DFT results

triclinic Mg<sub>2</sub>SSe<sub>5</sub>Zn<sub>4</sub> in P1, no. 1
functional: DFT (PBEsol)
unit-cell volume (Z = 1): 275.9 Å³

orthorhombic CaH<sub>2</sub>O<sub>2</sub> in Pca2<sub>1</sub>, no. 29
functional: r2SCAN+rVV10
conventional cell volume (20 atoms): 186.6 Å³

trigonal F<sub>9</sub>K<sub>3</sub>Zn<sub>2</sub> in P-3m1, no. 164
functional: r2SCAN meta-GGA
cell volume (Z = 1): 198.5 Å³

trigonal Bi<sub>2</sub>O<sub>6</sub>Zr in P312, no. 149
functional: r2SCAN meta-GGA
cell volume (9 atoms): 131.5 Å³

rhombohedral Cd<sub>4</sub>SeTe<sub>4</sub>Zn in R3m, no. 160
functional: HSE06 hybrid DFT
volume of the conventional unit cell (hexagonal axes, 30 atoms): 982.4 Å³

PtNiAgCu5 in Pmm2
functional: DFT (PBEsol)
cell volume V: 98.99 Å³
number of formula units Z: 1

CaRhO6Br in P312
functional: r2SCAN meta-GGA
unit-cell volume (9 atoms): 110.8 Å³
volume per atom: 12.31 Å³

tetragonal F<sub>2</sub>Pb in P4<sub>1</sub>2<sub>1</sub>2, no. 92
functional: DFT-LDA
volume of the conventional unit cell: 196.7 Å³
number of formula units Z: 4

cubic NbW in Pm-3m, no. 221
functional: SevenNet-0 (machine-learned potential)
unit cell volume (2 atoms): 34.12 Å³
volume per atom: 17.06 Å³

rock-salt GaP in Fm-3m
functional: GFN1-xTB (tight binding)
conventional cell volume (8 atoms): 149.0 Å³

tetragonal AgSeTe<sub>2</sub> in I4/mmm, no. 139
functional: DFT (PBEsol)
unit cell volume (8 atoms): 198.9 Å³
volume per atom: 24.87 Å³

SrBi2Nb2O9 in Cmc21
functional: AM05
cell volume: 778.4 Å³
number of formula units Z: 4

tetragonal BeO<sub>2</sub>Zn in I-42d, no. 122
functional: MACE-MPA-0 (machine-learned potential)
unit cell volume (16 atoms): 149.4 Å³

orthorhombic MoWZr in Imma, no. 74
functional: r2SCAN meta-GGA
cell volume V (12 atoms): 220.6 Å³
volume per atom: 18.38 Å³

hexagonal Co<sub>6</sub>NbW in P-6m2, no. 187
functional: DFT (PBEsol)
unit-cell volume (Z = 1): 90.22 Å³

monoclinic Br<sub>4</sub>Cl<sub>2</sub>HfIn<sub>2</sub> in C2/m, no. 12
functional: PET-OMAD-S (machine-learned potential)
unit cell volume (18 atoms): 533.4 Å³

W2TiCuAl8 in P312
functional: EAM (force field)
remark: doubtful: it relaxed to a cell whose proportions differ from the given one's by over 8%
cell volume V: 198.9 Å³
number of atoms in the cell: 12
volume per atom: 16.57 Å³

HfTiO4 in P4/nbm
functional: MACE-MPA-0 (machine-learned potential)
unit-cell volume: 127.1 Å³
number of atoms in the cell: 12
volume per atom: 10.59 Å³

rhombohedral C<sub>2</sub>SiTa in R3m, no. 160
functional: PET-OMat-S (machine-learned potential)
cell volume (hexagonal axes): 148.9 Å³
number of formula units Z: 3

rhombohedral Al<sub>4</sub>Ga<sub>3</sub>P<sub>6</sub>Sb in R3m, no. 160
functional: PET-MAD-S 1.6 (machine-learned potential)
unit cell volume (hexagonal axes): 902.8 Å³
number of atoms in the cell: 42
volume per atom: 21.49 Å³

CdIn2Se4 in P-42m
functional: r2SCAN+rVV10
unit-cell volume: 200.1 Å³
number of atoms in the cell: 7

trigonal CSi in P-3m1, no. 164
functional: r2SCAN meta-GGA
unit cell volume (Z = 6): 126.6 Å³

CsTmS2 in P63/mmc
functional: r2SCAN meta-GGA
cell volume V: 224.7 Å³
number of atoms in the cell: 8

trigonal As<sub>2</sub>Mg<sub>2</sub>Pb in P-3m1, no. 164
functional: r2SCAN+rVV10
cell volume (5 atoms): 121.3 Å³
volume per atom: 24.26 Å³